compound	space group	method	remark	result
triclinic CuTi₈O₁₀(O₂)(SO₄)₇	#1	r²SCAN	-	volume of the conventional unit cell (112 atoms) 1467 Å³
triclinic SnSi₄Ge₄C	#1	r²SCAN	-	unit cell volume (Z = 1) 199.3 Å³; volume per atom 19.93 Å³
tetragonal Pr₂Zr₂O₅Se₂	#139	r²SCAN	-	unit cell volume (Z = 2) 407.2 Å³
tetragonal gallium telluride Ga₂Te₅	#87	GGA-PBEsol	-	unit-cell volume (Z = 2) 421.9 Å³
orthorhombic rubidium gold selenide RbAuSe	#63	r2SCAN+rVV10	-	unit cell volume (12 atoms) 375.1 Å³
trigonal calcium magnesium cadmium boride CaMg₃CdB	#164	r²SCAN	-	unit cell volume 249.7 Å³; number of atoms in the cell 12; volume per atom 20.81 Å³
monoclinic Be₄SiC₃N₈	#5	r²SCAN	-	cell volume V 214.3 Å³; number of atoms in the cell 32
orthorhombic Cu₂CdSiS₂Te₂	#42	HSE	-	unit-cell volume 756.6 Å³; number of atoms in the cell 32
monoclinic vanadium tungsten germanide VWGe₄	#12	r2SCAN+SOC	-	conventional cell volume 177.2 Å³; number of atoms in the cell 12; volume per atom 14.77 Å³
monoclinic Li₂CO₃	-	PBE0	-	cell volume V (Z = 4) 234.2 Å³; volume per atom 9.760 Å³
La2MnO4	I4/mmm	r²SCAN	-	unit-cell volume (Z = 2) 202.5 Å³
Sr4OSe3	P4/mmm	HSE	-	conventional cell volume 223.6 Å³; number of atoms in the cell 8; volume per atom 27.95 Å³
NiAs-type IrSn	-	r²SCAN	-	conventional cell volume 77.63 Å³; number of formula units Z 2; volume per atom 19.41 Å³
tetragonal Mn-Ru-Al compound MnRu₅Al₄	#123	r²SCAN	-	cell volume (Z = 1) 132.6 Å³
BaPdAlGa	R3m	PET-MAD-S 1.6 (machine-learned potential)	-	volume of the conventional unit cell (hexagonal axes) 302.0 Å³; number of formula units Z 3; volume per atom 25.16 Å³
rhombohedral In₃Al₂N₄Sb	#160	PET-MAD-S 1.6 (machine-learned potential)	-	unit-cell volume (hexagonal axes, Z = 3) 491.8 Å³
orthorhombic yttrium tantalum silicide YTaSi₂	#26	GGA-PBE	-	conventional cell volume 143.2 Å³; number of atoms in the cell 8; volume per atom 17.90 Å³
cubic HfSTe	#216	GGA-PBE	doubtful	cell volume (Z = 16) 1357 Å³
triclinic lanthanum tin oxide La₂Sn₂O₅	#2	r2SCAN+rVV10	-	conventional cell volume 329.2 Å³; number of formula units Z 2; volume per atom 18.29 Å³
δ-Al₃Ni₂	-	rMS-RPBEl	-	cell volume 68.66 Å³; number of formula units Z 1
tetragonal Nb-Ni compound Nb₃Ni₂	#139	r²SCAN	-	volume of the conventional unit cell 150.9 Å³; number of atoms in the cell 10
monoclinic Hf₂TiSnTe₆S₂	#10	rev-vdW-DF2	-	cell volume (12 atoms) 344.7 Å³
trigonal Ti₉Zn₃C₂N	#164	PET-MAD-S 1.6 (machine-learned potential)	-	cell volume V 209.2 Å³; number of formula units Z 1; volume per atom 13.95 Å³
tetragonal zinc chloride ZnCl₂	#137	r2SCAN+rVV10	-	cell volume 141.4 Å³; number of atoms in the cell 6